DFT (r2SCAN) predicts that As3 Se1 Y4 (No. 139) has a total spin moment of 0.00 μB per formula unit.
r2SCAN+rVV10 gives vanadium(V) oxide (No. 62) a net magnetic moment of 0.00 μB per formula unit.
DFT (PBEsol) predicts that Co3 Mn1 Pd2 Pt2 (No. 47) (remark: another spin order may be lower) has a magnetic moment of 8.80 μB/formula unit.
DFT (r2SCAN) predicts that C1 Dy2 F2 (No. 164) (remark: 4f moments left out) has a magnetic moment of 0.00 μB/formula unit.